formula  symmetry  system  functional  result
LaUS3  Pnma  -  r2SCAN  calculated SOC-corrected band gap 0.00 eV
Au3Sb2  R-3m  -  r2SCAN  calculated SOC-corrected band gap 0.00 eV
Mg2Pd4SnSb  R-3m  -  r2SCAN  calculated SOC-corrected band gap 0.00 eV
Cu0.625Ag0.375GaS2  I-42d  random alloy  HSE06  calculated SOC-corrected band gap 2.07 eV; calculated bowing parameter b of the energy gap 0.46 eV
Mg2ZrIr3  Cmmm  -  r2SCAN  calculated SOC-corrected band gap 0.00 eV
La3Pd3Au2  P-62m  -  r2SCAN  calculated SOC-corrected band gap 0.00 eV
HgZnSe (Hg fraction 0.743)  F-43m  chemically disordered alloy  HSE06  calculated SOC-corrected band gap 0.29 eV; calculated bowing parameter b of the energy gap 0.43 eV
Pt5GaP  P4/mmm  -  HSE06  calculated SOC-corrected band gap 0.00 eV
CaNi4SbP2  P4/mmm  -  r2SCAN  calculated SOC-corrected band gap 0.00 eV
Zr0.95Ce0.05O2  P21/c  chemically disordered alloy  HSE06  calculated SOC-corrected band gap 3.86 eV
Pt3In2Bi  Cmcm  -  r2SCAN  calculated SOC-corrected band gap 0.00 eV
VW8  I4/mmm  -  r2SCAN  calculated SOC-corrected band gap 0.00 eV